{"compound": "GaAlSb2", "space_group": "P-4m2", "system": "electrons", "method": "PBEsol on HSE06 bands + SOC", "density of states mass of all valleys at 300 K [m_e]": 0.25, "effective density of states at 300 K [×10¹⁹ per cm³]": 0.32, "modelled Seebeck coefficient at 1e18 per cm3 at 300 K [μV/K]": -270, "modelled highest power factor at 300 K [μW/(cm K²)]": 53, "electronic permittivity": 12.1, "static permittivity": 13.4}